DFT results

## AuCu$_2$Zn intermetallic (space group Pmmm, #47)
PET-OMat-S (machine-learned potential) results
cell volume: 55.95 Å³
number of atoms in the cell: 4
volume per atom: 13.99 Å³

## MgSb2O6 (space group P-31m)
MS-PBEl results
cell volume: 108.5 Å³
number of formula units Z: 1

## ZnMoO4 (space group P-1)
revPBE results
cell volume (Z = 6): 570.2 Å³

## NbZr2N3 (space group P-3m1)
TPSS results
cell volume: 70.35 Å³
number of formula units Z: 1

## HgAg$_2$GeS$_4$ (space group I$\bar{4}$2m, #121)
DFT-r2SCAN results
cell volume (16 atoms): 370.5 Å³

## BiLuO$_2$I$_2$ (space group P4mm, #99)
optB88-vdW results
cell volume (Z = 1): 146.1 Å³

## FeCo$_3$Be$_4$ intermetallic (space group Im$\bar{3}$m, #229)
DFT-r2SCAN results
cell volume: 140.5 Å³
number of formula units Z: 2
volume per atom: 8.780 Å³

## Ca$_2$Eu$_2$In$_2$N (calcium europium indium nitride) (space group I4$_1$/amd, #141)
DFT-r2SCAN results
cell volume: 721.3 Å³
number of formula units Z: 4

## ZnGeC (space group P1)
DFT-r2SCAN results
cell volume: 1187 Å³
number of atoms in the cell: 72
volume per atom: 16.48 Å³

## Nb$_2$RuCu intermetallic (space group Cmmm, #65)
DFT-HSE06 results
cell volume (Z = 2): 122.0 Å³

## La$_2$InO$_2$ (lanthanum indium oxide) (space group I4/mmm, #139)
DFT-PBEsol results
cell volume: 230.5 Å³
number of formula units Z: 2

## Cd2Hg3ZnSe3Te3 (space group Cm)
DFT-PBEsol results
cell volume (Z = 2): 729.3 Å³
volume per atom: 30.39 Å³

## CsLiSnF$_6$ (cesium lithium tin fluoride) (space group P312, #149)
DFT-r2SCAN results
cell volume (Z = 1): 164.2 Å³

## CdZnGe2Bi4 (space group I-4)
DFT (LDA) results
cell volume: 504.3 Å³
number of formula units Z: 2

## ZrTi3Pd4In2Sb2 (space group C2)
DFT-PBEsol results
cell volume (24 atoms): 472.1 Å³
volume per atom: 19.67 Å³

## HfNbV$_4$ intermetallic (space group F$\bar{4}$3m, #216)
DFT-HSE06 results
cell volume (Z = 4): 368.2 Å³